Within r2SCAN+rVV10, I4/mmm In(101) on Pnnm Ti2Se(010), fit 2 is found to have a work of separation per unit area of 1.96 J/m², a shortest interatomic distance across the interface of 2.86 Å and a contact potential difference (CPD) of 0.158 eV.